Calculated properties

formula; space group; theory; result
PbHg₃S₄; I4̄2m, no. 121; r²SCAN0+SOC; "cell volume 439.0 Å³; number of formula units Z 2"
MoRu₇; P6̄m2, no. 187; DFT-PBEsol; unit cell volume (Z = 1) 108.6 Å³
CsLiBi₂; R3̄m, no. 166; DFT-r2SCAN; "unit cell volume (hexagonal axes) 508.9 Å³; number of atoms in the cell 12"
In₃Ga₂Sb₅; I4̄m2, no. 119; SevenNet-l3i5 (machine-learned potential); "unit cell volume 676.6 Å³; number of formula units Z 2"